{"formula": "beta-indium(II) selenide", "case": "uniaxial strain ∥ [0001]: -1%", "xc": "r2SCAN+D3(BJ)", "min. optical phonon freq. at Γ (imag. as negative) [cm^-1]": 18.28}
{"formula": "P63mc MgTe(11-20) on I4/mmm Ba2ZnN2(110)", "xc": "r2SCAN+rVV10", "work per unit area to separate the interface into two free surfaces [J/m^2]": 0.848, "shortest nearest-neighbour distance across the interface [Å]": 2.08, "interface dipole Δ [eV]": 2.92}
{"formula": "chalcopyrite MgGeSb2", "case": "C_Sb, under the most favorable growth conditions for the defect", "xc": "r2SCAN+rVV10 with HSE06 band edges", "formation energy in the 0 charge state with the Fermi level at the valence band maximum [eV]": 2.77, "formation energy in the -1 charge state with the Fermi level at the valence band maximum [eV]": 2.79}
{"formula": "Na4PrPu3S8", "sg": "R-3m", "xc": "r2SCAN meta-GGA", "remark": "4f levels left out", "calculated Eg (with SOC) [eV]": 0.67}
{"formula": "bismuth oxide iodate (BiO(IO3))", "sg": "Pca21", "case": "geometry optimized at the r²SCAN+rVV10 level", "xc": "G0W0@HSE06", "calculated minimum direct energy gap [eV]": 4.46}
{"formula": "rubidium hexabromouranate(V) (RbUBr6)", "sg": "R-3", "xc": "r2SCAN+rVV10", "main component Vzz of the EFG tensor at Rb [×10²¹ V/m²]": -0.94, "rubidium electric field gradient (EFG) asymmetry parameter": 0.01, "size of the Rb NMR quadrupolar coupling CQ [MHz]": 3.02, "max. NQR freq. (Rb) [MHz]": 1.51, "main component Vzz of the EFG tensor at Br [×10²¹ V/m²]": 11.2, "bromine electric field gradient (EFG) asymmetry parameter": 0.36}
{"formula": "(11-1) Na3AlO3 surface", "sg": "C2/m", "xc": "r2SCAN meta-GGA", "surface energy per unit area [J/m^2]": 0.59}
{"formula": "NiIr3B3", "sg": "R-3", "xc": "r2SCAN meta-GGA", "ratio of absorption cross-section to particle volume for a small sphere suspended in water at wavelengths of 400 to 700 nm [μm²/μm³]": 14, "ratio of absorption cross-section to particle volume for a small sphere suspended in water at wavelengths of 700 to 1350 nm [μm²/μm³]": 4.7}
{"formula": "SrCoGe2O6", "sg": "C2/c", "xc": "r2SCAN+U", "one-dimensional rms displacement of Sr atoms at 0 K [Å]": 0.040, "one-dimensional rms displacement of Co atoms at 0 K [Å]": 0.041, "one-dimensional rms displacement of Ge atoms at 0 K [Å]": 0.035, "one-dimensional rms displacement of O atoms at 0 K [Å]": 0.057}
{"formula": "La2Au3", "sg": "Cmcm", "xc": "r2SCAN meta-GGA", "total DOS at the Fermi energy calculated with SOC [per eV per atom]": 0.76}
{"formula": "Cu3Ag", "sg": "R-3m", "xc": "r2SCAN meta-GGA", "interband ε2 averaged over 800–2500 nm": 2.9}
{"formula": "InGa2Al3As4Sb2", "sg": "Cm", "case": "+1.5% uniaxial strain along [100]", "xc": "HSE06 hybrid DFT", "calculated energy gap [eV]": 0.77}